According to r²SCAN, H1 La2 Li1 O3 (Immm, orthorhombic) has an average LO phonon energy of 65 meV. At the r2SCAN+rVV10 and r2SCAN level, S1 Se3 Zr2 (Pmn2₁, orthorhombic) shows an average LO phonon energy of 29 meV. At the r2SCAN+rVV10 and r2SCAN level, rock-salt SrS shows an average LO phonon energy of 36 meV. At the r2SCAN+rVV10 and r2SCAN level, Te1 Zn1 shows an average LO phonon energy of 26 meV. According to r²SCAN, F1 S1 Tb1 (P4/nmm, tetragonal) has an average LO phonon energy of 43 meV. According to r²SCAN, SrCa2AsN (P4/mmm) has an average LO phonon energy of 28 meV. According to r²SCAN, O1 S1 Sr1 Zn1 (Cmc2₁, orthorhombic) has an average LO phonon energy of 45 meV. According to r²SCAN, Ba3 Ca2 N6 Si2 (C2/c, monoclinic) has an average LO phonon energy of 48 meV. According to r²SCAN, Er1 S3 Sc1 (Pnma, orthorhombic) has an average LO phonon energy of 40 meV. At the r²SCAN level, Ca2 O3 Sr1 (P3̄m1, trigonal) shows an average LO phonon energy of 66 meV. At the r²SCAN level, Ca4 Hf4 O11 (Pm, monoclinic) shows an average LO phonon energy of 65 meV. According to r²SCAN, Ca3 Ge1 N3 (R3̄, rhombohedral) has an average LO phonon energy of 63 meV.